Simulation summary

Task: estimate the r2SCAN meta-GGA result for CsZn2InTe4 (space group P2).
Answer: cell volume V 326.2 Å³ and number of formula units Z 1

Task: estimate the DFT (PBE) result for monoclinic ordered W$_{0.5}$Mo$_{0.5}$O$_{3}$ (space group #11).
Answer: cell volume V (16 atoms) 231.4 Å³

Q: What does DFT (PBEsol) give for orthorhombic BaAuAs (space group #63)?
A: The cell volume V is 322.1 Å³ and the number of formula units Z is 4.

Q: What does optB86b-vdW give for 1T-TaS$_{2}$?
A: The cell volume V (3 atoms) is 57.57 Å³ and the volume per atom is 19.19 Å³.

Task: estimate the HSE06 hybrid DFT result for TlCuThTe3 (space group Pnma).
Answer: cell volume V (24 atoms) 727.7 Å³

Q: What does HSE06 hybrid DFT give for monoclinic NaLiCdO$_{2}$ (space group #12)?
A: The cell volume V (Z = 4) is 260.8 Å³.

Q: What does BLYP+D3 give for orthorhombic Sr$_{2}$CaNSb (space group #74)?
A: The cell volume V (Z = 4) is 527.8 Å³.

Q: What does DFT (PBEsol) give for tetragonal CsKTe (space group #131)?
A: The cell volume V is 305.5 Å³ and the number of atoms in the cell is 6.

Task: estimate the r2SCAN+U result for orthorhombic HgAl$_{2}$CrF$_{8}$ (space group #65).
Answer: cell volume V (24 atoms) 360.2 Å³

Q: What does r2SCAN meta-GGA give for trigonal Y$_{5}$C (space group #164)?
A: The cell volume V is 1024 Å³ and the number of atoms in the cell is 36.

Task: estimate the r2SCAN meta-GGA result for Na3LiCr2S6 (space group C2/m).
Answer: cell volume V 433.2 Å³ and number of formula units Z 2

Q: What does HSE06 hybrid DFT give for monoclinic IrCu$_{11}$ (space group #12)?
A: The cell volume V (24 atoms) is 292.1 Å³ and the volume per atom is 12.17 Å³.

Task: estimate the MEAM (force field) result for orthorhombic CoPt$_{5}$ (space group #65).
Answer: cell volume V (Z = 2) 174.9 Å³

Q: What does r2SCAN+rVV10 give for rhombohedral TlTaO$_{3}$ (space group #160)?
A: The cell volume V (hexagonal axes) is 896.4 Å³, the number of formula units Z is 12 and the volume per atom is 14.94 Å³.

Task: estimate the HSE06 hybrid DFT result for monoclinic CsBC$_{2}$F$_{8}$ (space group #11).
Answer: cell volume V 376.9 Å³ and number of formula units Z 2

Task: estimate the GFN1-xTB (tight binding) result for monoclinic ordered In$_{0.25}$Al$_{0.75}$P (space group #8).
Answer: cell volume V (16 atoms) 363.5 Å³